Calculated properties

crystal & space group & case & theory & remark & result \\
\hline
Pt5Se4(001) on InGaSb2(100) [zincblende (110)] & - & - & r²SCAN+rVV10 & this method failed a lab check: work of separation & interface separation energy 0.97 J m⁻² \\
BaAl4O7 & Pmn21 & N on O's site, site 4b at 0.22 0.86 0.33, in the growth that favours it most & r²SCAN with HSE06 band edges & - & E_form (E_F at midgap) 1.71 eV \\